Simulation summary

compound	theory	remark	result
amorphous aluminum lanthanum boron silicon oxynitride (La/(Al+La+B+Si) = 0.23, B/(Al+La+B+Si) = 0.16, Si/(Al+La+B+Si) = 0.13, N/(N+O) = 0.31)	r2SCAN+rVV10	a learned potential made the glass	harmonic specific heat at 100 K 0.195 J/g·K; harmonic specific heat at 150 K 0.305 J/g·K; harmonic specific heat at 200 K 0.398 J/g·K; harmonic specific heat at 250 K 0.475 J/g·K; harmonic specific heat at 300 K 0.537 J/g·K; harmonic specific heat at 400 K 0.626 J/g·K
amorphous B63Sr37 oxide	r2SCAN+rVV10	a learned potential made the glass	harmonic specific heat at 100 K 0.279 J/g·K; harmonic specific heat at 150 K 0.384 J/g·K; harmonic specific heat at 200 K 0.466 J/g·K; harmonic specific heat at 250 K 0.534 J/g·K; harmonic specific heat at 300 K 0.592 J/g·K; harmonic specific heat at 400 K 0.683 J/g·K
amorphous Zr0.72Fe0.28	r2SCAN	a learned potential made the glass	harmonic specific heat at 100 K 0.221 J/g·K; harmonic specific heat at 150 K 0.262 J/g·K; harmonic specific heat at 200 K 0.280 J/g·K; harmonic specific heat at 250 K 0.289 J/g·K; harmonic specific heat at 300 K 0.294 J/g·K; harmonic specific heat at 400 K 0.300 J/g·K
amorphous Zr69Hf24Al7 oxynitride with 50% N	r2SCAN+rVV10	a learned potential made the glass	harmonic specific heat at 500 K 0.435 J/g·K; harmonic specific heat at 600 K 0.450 J/g·K
amorphous B-N-H (29 at.% N and 7 at.% H, balance B, 3.092 g/cm3)	r2SCAN+rVV10	a learned potential made the glass; the glass is under strong stress	harmonic specific heat at 100 K 0.0820 J/g·K; harmonic specific heat at 150 K 0.231 J/g·K; harmonic specific heat at 200 K 0.426 J/g·K; harmonic specific heat at 250 K 0.636 J/g·K; harmonic specific heat at 300 K 0.838 J/g·K; harmonic specific heat at 400 K 1.18 J/g·K
amorphous Si0.77K0.23O1.66	r2SCAN+rVV10	a learned potential made the glass	harmonic specific heat at 500 K 0.932 J/g·K; harmonic specific heat at 600 K 0.987 J/g·K
amorphous silicon-nitrogen (70 at.% Si and 30 at.% N, 2.320 g/cm3)	r2SCAN+rVV10	a learned potential made the glass	harmonic specific heat at 100 K 0.246 J/g·K; harmonic specific heat at 150 K 0.414 J/g·K; harmonic specific heat at 200 K 0.548 J/g·K; harmonic specific heat at 250 K 0.650 J/g·K; harmonic specific heat at 300 K 0.728 J/g·K; harmonic specific heat at 400 K 0.833 J/g·K
amorphous B0.57Si0.43O1.715	r2SCAN+rVV10	a learned potential made the glass	harmonic specific heat at 500 K 1.09 J/g·K; harmonic specific heat at 600 K 1.18 J/g·K